Task: estimate the r²SCAN result for Sn5Sr6N2 (Pmmn, orthorhombic).
Answer: density of states at the Fermi energy 0.13 per eV per atom

Task: estimate the r²SCAN result for Ti2CoAl3 (P63/mmc).
Answer: density of states at the Fermi energy 0.44 per eV per atom

Task: estimate the r²SCAN result for Mn2LaP2 (I4/mmm, tetragonal).
Answer: density of states at the Fermi energy 0.45 per eV per atom

Q: What does r²SCAN give for NiCu2SbS4 (I-42m, tetragonal)?
A: The density of states at the Fermi energy is 0.30 per eV per atom.

Task: estimate the r²SCAN result for AlInCu2Pd2Hf2 (P-4m2, tetragonal).
Answer: density of states at the Fermi energy 0.36 per eV per atom

Q: What does r²SCAN give for Zr6Cu5Ga (Immm)?
A: The density of states at the Fermi energy is 0.73 per eV per atom.

Task: estimate the r²SCAN result for ZnCoGe (P42/mmc, tetragonal).
Answer: density of states at the Fermi energy 0.53 per eV per atom

Task: estimate the r²SCAN result for Pd3Mg2Y3 (P63/mcm, hexagonal).
Answer: density of states at the Fermi energy 0.72 per eV per atom